Simulation summary

| Compound | Space group | measured | Theory | Remark | Result |
|---|---|---|---|---|---|
| Au₉K₂Mg | P2/m, #10 | - | r2SCAN | - | theoretical density 12.05 g/cm3; energy relative to the most stable decomposition products 10 meV per atom; energy of cohesion 3.17 eV atom⁻¹; density of states at the Fermi level 0.22 per eV per atom |
| GaO₂Ta | Cmmm, #65 | - | r2SCAN | - | theoretical density 7.24 g/cm3; energy relative to the most stable decomposition products 167 meV per atom; energy of cohesion 6.16 eV atom⁻¹; density of states at the Fermi level 0.18 per eV per atom |
| Lu₁₅O₄₈TcW₈ | P2, #3 | - | r2SCAN | - | theoretical density 9.70 g/cm3; energy of cohesion 6.94 eV atom⁻¹ |
| AlFeMn | Pmmm, #47 | - | r2SCAN | - | theoretical density 5.84 g/cm3; energy relative to the most stable decomposition products 96 meV per atom; energy of cohesion 3.97 eV atom⁻¹; density of states at the Fermi level 0.53 per eV per atom |
| non-crystalline AsTeS (atomic ratio As:Te:S = 22:49:29) | - | - | r2SCAN+rVV10 | a learned potential made the glass | mass per unit volume 4.69 g/cm3 |
| non-crystalline Sn₂₄.₂W₄.₈Ga₃.₂O₆₇.₇ | - | - | r2SCAN+rVV10 | a learned potential made the glass | density (d) 6.456 g/cm3; elastic modulus 109 GPa; mean number of nearest neighbours around a cation 5.68; bond length (mean) 2.020 angstrom; E_form -1.83 eV atom⁻¹ |
| InIr₄Sc₃ | R3̄m, #166 | - | r2SCAN | - | theoretical density 12.79 g/cm3; energy relative to the most stable decomposition products -1 meV per atom; energy of cohesion 6.29 eV atom⁻¹; density of states at the Fermi level 0.03 per eV per atom |
| amorphous Zn50Ge30W20 oxide | - | - | r2SCAN+rVV10 | a learned potential made the glass | mass per unit volume 5.50 g/cm3 |
| Ge₂LaLi₄ | P4₂/mnm, #136 | - | r2SCAN | - | theoretical density 3.80 g/cm3; energy relative to the most stable decomposition products 35 meV per atom; energy of cohesion 3.10 eV atom⁻¹; density of states at the Fermi level 0.54 per eV per atom |
| La₃NSi | Pnma, #62 | - | r2SCAN | - | theoretical density 6.03 g/cm3; energy relative to the most stable decomposition products 22 meV per atom; energy of cohesion 5.21 eV atom⁻¹; density of states at the Fermi level 0.82 per eV per atom |
| Ba₈Cu₈KP₈ | R3m, #160 | - | r2SCAN+rVV10 | - | theoretical density 5.11 g/cm3; energy relative to the most stable decomposition products 37 meV per atom; energy of cohesion 4.03 eV atom⁻¹; density of states at the Fermi level 0.18 per eV per atom |
| non-crystalline Si–Sr–O–N (35.2 at.% Si, 6.2 at.% Sr, 22.2 at.% O and 36.3 at.% N) | - | - | r2SCAN+rVV10 | a learned potential made the glass | density (d) 3.181 g/cm3; elastic modulus 148.936 GPa; mean number of nearest neighbours around a cation 4.502; bond length (mean) 1.958 angstrom; E_form -1.805 eV atom⁻¹ |
| HMg₂P | R3̄m, #166 | - | r2SCAN | - | theoretical density 2.285 g/cm3; average nearest-neighbor distance 2.530 angstrom; lattice parameter along the a axis 4.023 angstrom; mean bond length between the P site and its 6 nearest neighbours 2.585 angstrom |
| Au₃O₆Y | C2/m, #12 | - | r2SCAN | - | theoretical density 9.14 g/cm3; energy relative to the most stable decomposition products -21 meV per atom; energy of cohesion 4.28 eV atom⁻¹ |
| O₈SnZr₃ | Fmm2, #42 | - | r2SCAN+rVV10 | - | theoretical density 6.37 g/cm3; energy relative to the most stable decomposition products 44 meV per atom; energy of cohesion 6.98 eV atom⁻¹ |
| GeRu₄Zr₃ | Im3̄m, #229 | - | r2SCAN | - | theoretical density 9.603 g/cm3; average nearest-neighbor distance 2.762 angstrom; lattice parameter along the a axis 6.379 angstrom; average distance from Ge to its 8 nearest neighbors 2.762 angstrom; average distance from Zr to its 8 nearest neighbors 2.762 angstrom |
| CTiZr | Imma, #74 | - | r2SCAN | - | theoretical density 5.43 g/cm3; energy relative to the most stable decomposition products 34 meV per atom; energy of cohesion 6.71 eV atom⁻¹; density of states at the Fermi level 0.34 per eV per atom |
| defect chalcopyrite zinc aluminum telluride | - | density = 4.95 g/cm³ (defect chalcopyrite, structure uncertain) | r2SCAN+rVV10 | - | theoretical density 4.91 g/cm3; energy relative to the most stable decomposition products -24 meV per atom; energy of cohesion 3.29 eV atom⁻¹ |
| SnGeTe2 | Pnma | - | r2SCAN+rVV10 | elastically unstable | theoretical density 5.51 g/cm3 |
| amorphous Si53Mg31Sr16 oxide | - | - | r2SCAN+rVV10 | a learned potential made the glass | density (d) 3.025 g/cm3; elastic modulus 78.089 GPa; mean number of nearest neighbours around a cation 4.714; bond length (mean) 1.981 angstrom; E_form -3.063 eV atom⁻¹ |
| AuC₂K | P4/mmm, #123 | - | r2SCAN | - | theoretical density 4.600 g/cm3; average nearest-neighbor distance 1.881 angstrom; average distance from K to its 8 nearest neighbors 3.070 angstrom |
| Bi₂MgS₆ | C2/m, #12 | - | PBEsol | - | theoretical density 4.869 g/cm3; average nearest-neighbor distance 2.311 angstrom; lattice parameter along the a axis 13.17 angstrom; unit-cell edge length b 3.947 angstrom; cell length c 8.365 angstrom; ∠(a, c) of the conventional cell 95.52 deg |
| CuLa₄ | I4/m, #87 | - | r2SCAN | - | theoretical density 6.29 g/cm3; energy relative to the most stable decomposition products 5 meV per atom; energy of cohesion 3.99 eV atom⁻¹; density of states at the Fermi level 1.00 per eV per atom |
| Au₅Si₃ | Pnc2, #30 | - | PBEsol | - | theoretical density 12.50 g/cm3; energy relative to the most stable decomposition products 22 meV per atom; density of states at the Fermi level 0.29 per eV per atom |